Mn2P in Cmcm, No. 63
functional: r2SCAN meta-GGA
unit cell volume (Z = 4): 153.5 Å³
volume per atom: 12.79 Å³

CaZrMn4Si4 in P4/mmm, No. 123
functional: r2SCAN meta-GGA
unit cell volume: 152.9 Å³
number of formula units Z: 1

GdCu4Ga4Al4 in I4/mmm
functional: PBE+U
unit cell volume (26 atoms): 408.5 Å³

ThCN in C2/m, No. 12
functional: DFT (PBEsol)
unit cell volume (12 atoms): 197.6 Å³

NaVMoO6 in Cm
functional: r2SCAN meta-GGA
unit-cell volume: 231.5 Å³
number of atoms in the cell: 18

NiAgO2 in P2/m
functional: r2SCAN meta-GGA
unit cell volume (Z = 2): 91.76 Å³

Ti4MoRu3 in P4/mmm, No. 123
functional: PET-OMat-S (machine-learned potential)
cell volume V (8 atoms): 119.3 Å³

Sr2ScNbO6 in C2/m, No. 12
functional: DFT (PBEsol)
cell volume (20 atoms): 259.1 Å³
volume per atom: 12.96 Å³

In2Ag2SnSb in P4mm, No. 99
functional: r2SCAN+rVV10
volume of the unit cell: 142.0 Å³
number of formula units Z: 1

RuNi in R-3m, No. 166
functional: DFT (PBEsol)
volume of the conventional unit cell (hexagonal axes): 72.17 Å³
number of formula units Z: 3

RuAl2 in I4/mmm, No. 139
functional: AM05
unit cell volume (Z = 2): 81.90 Å³

AlIn2Ga5As8 in Cm, No. 8
functional: DFT (PBE)
unit cell volume: 803.8 Å³
number of formula units Z: 2

Sr3ZrHf2O9 in P4/mmm, No. 123
functional: r2SCAN meta-GGA
cell volume V: 209.9 Å³
number of atoms in the cell: 15
volume per atom: 13.99 Å³

NaClF in I4/mmm, No. 139
functional: PBEsol+D3
conventional cell volume: 202.5 Å³
number of atoms in the cell: 12

Cs2Ge2Cl3I3 in P-4m2, No. 115
functional: DFT (PBEsol)
unit-cell volume: 354.0 Å³
number of formula units Z: 1

YZrAsS5 in P21, No. 4
functional: r2SCAN+rVV10
conventional cell volume (Z = 4): 653.4 Å³

BaMg2Sb2 in P-3m1
functional: AM05
unit-cell volume: 160.0 Å³
number of atoms in the cell: 5

VSnO2 in R-3m, No. 166
functional: r2SCAN meta-GGA
volume of the conventional unit cell (hexagonal axes, Z = 3): 162.1 Å³

Mn2CdGa in P4/mmm
functional: DFT-LDA
unit cell volume (Z = 1): 55.04 Å³

LiNbO3-type PbNiO3
functional: HSE06 hybrid DFT
unit-cell volume (hexagonal axes): 351.9 Å³
number of formula units Z: 6
volume per atom: 11.73 Å³

Mn2CoH5O in I4mm
functional: r2SCAN+rVV10
unit cell volume (18 atoms): 141.7 Å³

Al2Sn4O11 in P-1, No. 2
functional: SevenNet-l3i5+D3(BJ) (machine-learned potential)
volume of the unit cell (17 atoms): 217.2 Å³

CsAgBrCl2 in I4/mmm, No. 139
functional: r2SCAN+rVV10
unit cell volume: 562.2 Å³
number of atoms in the cell: 20

Mg3SiO4F2 in Pnma, No. 62
functional: r2SCAN meta-GGA
unit-cell volume: 420.4 Å³
number of atoms in the cell: 40
volume per atom: 10.51 Å³

MgS2 in R-3m
functional: r2SCAN meta-GGA
conventional cell volume (hexagonal axes): 184.7 Å³
number of formula units Z: 3

Zr2Sn3Se10 in C2/m, No. 12
functional: HSE06+D3
unit cell volume: 796.2 Å³
number of atoms in the cell: 30

WIr5 in Cmmm, No. 65
functional: DFT-LDA
conventional cell volume: 168.6 Å³
number of formula units Z: 2

CaCu2O3 in Cmmm
functional: MACE-MPA-0 (machine-learned potential)
unit cell volume (12 atoms): 146.5 Å³

SrGaAlTeSe3 in Aem2, No. 39
functional: r2SCAN meta-GGA
volume of the conventional unit cell: 809.0 Å³
number of formula units Z: 4
volume per atom: 28.89 Å³

AlB2-type YB2 in P6/mmm
functional: DFT (PBEsol)
unit-cell volume: 35.49 Å³
number of formula units Z: 1
volume per atom: 11.83 Å³

RbTlO in P4/nmm, No. 129
functional: DFT (PBEsol)
unit cell volume (Z = 2): 185.7 Å³

KCo2F6 in C2/m, No. 12
functional: r2SCAN+U
volume of the conventional unit cell (36 atoms): 549.0 Å³